First-principles data

| Compound | Symmetry | Case | Theory | Remark | Result |
|---|---|---|---|---|---|
| LuNi4In | F-43m | - | PBEsol+DMFT | - | Sommerfeld parameter γ 15.810 mJ/(mol K²) |
| MgTaRuIr | F-43m | - | PBEsol+DMFT | - | Sommerfeld parameter γ 0.252 mJ/(mol K²) |
| TiIrO3 | R3c | - | PBEsol+DMFT | - | Sommerfeld parameter γ 34.485 mJ/(mol K²) |
| manganese(II) hydride (MnH2) | I4/mmm | at p = 5 GPa | PBEsol+DMFT | not the ground state | Sommerfeld parameter γ 25.248 mJ/(mol K²) |
| Sc3Ru2Ir | P4/mmm | - | r²SCAN | - | energy above the convex hull 14 meV atom⁻¹; cohesion energy 6.07 eV per atom; density of states at the Fermi energy 0.51 per eV per atom; bare linear specific-heat coefficient γ_b 7.20 mJ/(mol K²); density ρ 8.96 g/cm^3; E_form (SOC) -0.761 eV per atom |
| Ti2Fe2Ir2SnAl | P-4m2 | uniaxial [110] strain of -2% | PBEsol+DMFT | - | Sommerfeld parameter γ 25.040 mJ/(mol K²) |
| amorphous AlSiYON (32.3 at.% Al, 6.9 at.% Si, 3.9 at.% Y, 34.7 at.% O and 22.2 at.% N) | - | - | r²SCAN+rVV10 | a learned potential made the glass | S_vib(300 K) 1.59 k_B per atom; zero-point energy (ZPE) 92.6 meV atom⁻¹ |
| CuAlTeSe | I212121 | - | r²SCAN | - | phonon contribution to the entropy (T = 50 K) 20.4 J/(mol K); phonon contribution to the entropy (T = 100 K) 54.0 J/(mol K); phonon contribution to the entropy (T = 200 K) 106.8 J/(mol K); phonon contribution to the entropy (T = 298 K) 142.4 J/(mol K); phonon contribution to the entropy (T = 600 K) 209.6 J/(mol K); phonon contribution to the entropy (T = 1000 K) 260.0 J/(mol K) |